With OFR2, we obtain for trigonal Lu3Zr2N4 in P-3m1 a volume of the unit cell of 127.0 Å³, a number of formula units Z of 1 and a volume per atom of 14.11 Å³.